According to r2SCAN+rVV10, Pt2SbTe3 (space group P-3m1) has a states at Fermi level with spin-orbit coupling of 0.32 per eV per atom. According to DFT (r2SCAN), ZnPtLaCa (space group Amm2) has a states at Fermi level with spin-orbit coupling of 0.58 per eV per atom and a cohesive energy with spin-orbit coupling of 3.89 eV/atom. At the DFT (r2SCAN) level, Ga2Ir2La3 (space group Pbcm) shows a states at Fermi level with spin-orbit coupling of 0.54 per eV per atom. According to DFT (r2SCAN), IrRh5 (space group Amm2) has a states at Fermi level with spin-orbit coupling of 1.48 per eV per atom and a cohesive energy with spin-orbit coupling of 5.41 eV/atom.